Computed values

According to PET-OMat-S (machine-learned potential), MgScZnGa (space group Pmmm, #47) (remark: without LO-TO splitting) has an ω_max(Γ) of 268 cm⁻¹. According to PET-OMAD-S (machine-learned potential), Pb2CdS3 (space group Immm, #71) has a heat of formation of -0.54 eV/atom.